Calculated properties

1. HfPdGa (P-62c): DFT-r2SCAN unscreened plasma frequency 1.9 eV, ⟨v_F²⟩^(1/2) 0.25 ×10⁶ m/s, total DOS at the Fermi level (both spins) 0.35 per eV per atom, electron-phonon coupling parameter λep 0.56, transport electron-phonon coupling constant 0.68, phonon energy at which the cumulative transport electron-phonon coupling reaches half its total 8.9 meV
2. Zr2IrSi2 (P4/mbm, no. 127): PBEsol + SOC a-axis plasma energy 1.8 eV, ωp (E ∥ c) 3.0 eV
3. Sc4ZnAl3 (R-3m): DFT-r2SCAN a-axis plasma energy 3.5 eV, ωp (E ∥ c) 3.4 eV
4. Fe2IrGa (F-43m, no. 216): DFT-PBEsol majority-spin plasma energy 3.7 eV, majority-spin density of states at the Fermi level 0.15 per eV per atom, majority-spin electron–phonon coupling constant λ 0.13, electron–phonon transport coupling constant λtr for majority-spin carriers 0.13, spin-resolved plasma frequency (minority channel) 2.5 eV, N(EF) for minority spin 0.41 per eV per atom